Compound & Space group & System & Theory & Median free path (heat carriers) [nm] & Median speed (heat carriers) [km/s] & Median lifetime (heat carriers) [ps] \\
\hline
ZnInPS & R3m & at 600 K & r²SCAN & 73 & 2.5 & 26 \\
LaPO4 & Cmcm & at 600 K & r²SCAN & 12 & 3.2 & 3.2 \\
nickel chromium selenide (NiCr$_{2}$Se$_{4}$) & C2/m & temperature: 600 K & r²SCAN & 9.1 & 2.4 & 3.7 \\
D8m V$_{5}$Si$_{3}$ & - & temperature: 600 K & r²SCAN & 18 & 4.2 & 4.2 \\
Cs2Se & Pnma & at 300 K & r²SCAN+rVV10 & 4.5 & 1.1 & 4.1 \\
bismuth cobalt oxide (Bi$_{3}$CoO$_{7}$) & Ama2 & temperature: 300 K & r²SCAN+U & 25 & 2.1 & 12 \\
CaNbSi$_{2}$O$_{7}$ & C2 & temperature: 300 K & r²SCAN & 14 & 3.3 & 3.4 \\
Mg3MnSe4 & Pmn21 & at 300 K & r²SCAN+rVV10 & 140 & 2.0 & 67 \\
silver scandium selenide (AgScSe$_{2}$) & P2$_{1}$2$_{1}$2$_{1}$ & temperature: 300 K & r²SCAN & 5.9 & 1.7 & 4.6 \\
Li$_{2}$WO$_{4}$-IV & - & temperature: 300 K & r²SCAN & 19 & 2.6 & 7.1 \\
GdUH$_{2}$I$_{4}$ & P-6m2 & temperature: 600 K & r²SCAN+rVV10 & 18 & 1.7 & 9.2 \\
Cu$_{2}$AlBSe$_{4}$ & I-4 & temperature: 600 K & r²SCAN & 47 & 2.5 & 17 \\
lithium gallium silicide (LiGaSi) & F-43m & temperature: 300 K & r²SCAN & 79 & 3.3 & 16 \\
strontium calcium germanide (SrCaGe) & Pnma & temperature: 300 K & r²SCAN & 18 & 2.1 & 7.7 \\
cadmium zinc sulfide (CdZnS$_{2}$) & Cm & temperature: 300 K & r²SCAN & 140 & 2.2 & 58 \\
magnesium vanadium oxide (Mg$_{5}$VO$_{6}$) & C2/m & temperature: 600 K & r²SCAN+U & 24 & 5.4 & 4.1 \\